Computed values

crystal; space group; method; result
Ir3In2Sn2; C2/m; r2SCAN meta-GGA; "nearest neighbours (Ir–Ir) 2.68 Å; nearest neighbours (Ir–In) 2.69 Å; nearest neighbours (Ir–Sn) 2.70 Å"
C₁₁H₁₃N₃O₃; P2₁; r2SCAN+rVV10; "nearest neighbours (H–O) 0.98 Å; nearest neighbours (C–H) 1.08 Å; nearest neighbours (C–N) 1.30 Å; nearest neighbours (C–C) 1.38 Å"
Cs₆HoS₄; P6₃mc; r2SCAN+rVV10; "nearest neighbours (Ho–S) 2.58 Å; nearest neighbours (Cs–S) 3.52 Å"
ordered Hf₀.₅Zr₀.₅RhSb; R3m; r2SCAN meta-GGA; "nearest neighbours (Rh–Sb) 2.70 Å; nearest neighbours (Hf–Rh) 2.71 Å; nearest neighbours (Zr–Rh) 2.72 Å"
TlC₆OF₅; P-1; r2SCAN+rVV10; "nearest neighbours (C–O) 1.31 Å; nearest neighbours (C–F) 1.34 Å; nearest neighbours (Tl–O) 2.61 Å"
Sc(NO₃)₃·5H₂O; P-1; r2SCAN+rVV10; "nearest neighbours (H–O) 0.98 Å; nearest neighbours (N–O) 1.21 Å; nearest neighbours (Sc–O) 2.12 Å"
LaAuAs; P6₃/mmc; r2SCAN meta-GGA; "nearest neighbours (Au–As) 2.69 Å; nearest neighbours (La–Au) 3.05 Å; nearest neighbours (La–As) 3.15 Å"
Ti₆MoIn; R-3m; r2SCAN meta-GGA; "nearest neighbours (Ti–Mo) 2.61 Å; nearest neighbours (Ti–Ti) 2.70 Å; nearest neighbours (Ti–In) 2.92 Å"
CsRbInCl3; C2/m; r2SCAN+rVV10; "nearest neighbours (In–Cl) 2.78 Å; nearest neighbours (Rb–Cl) 3.17 Å; nearest neighbours (Cs–Cl) 3.39 Å"
FeAsO₄; I-4; r2SCAN+U; "nearest neighbours (As–O) 1.68 Å; nearest neighbours (Fe–O) 1.87 Å"
Ba₆PdAu₂; P2₁/c; r2SCAN meta-GGA; "nearest neighbours (Ba–Pd) 3.08 Å; nearest neighbours (Ba–Au) 3.31 Å"
Cs2LiTlBi2; Ibam; r2SCAN+rVV10; "nearest neighbours (Tl–Bi) 3.06 Å; nearest neighbours (Li–Bi) 3.07 Å; nearest neighbours (Cs–Bi) 3.85 Å"